Simulation summary

[r2SCAN meta-GGA] AuNaRbH₃ (P6₃/mmc): energy offset between the first and second valence bands = 0.43 eV
[r2SCAN meta-GGA] Hg₃Mg₂Se₃Te₂ (R3m), under biaxial strain of +1.5% in the (0001) plane: lowest zone-center optical phonon frequency (negative if imaginary) = 16.29 cm⁻¹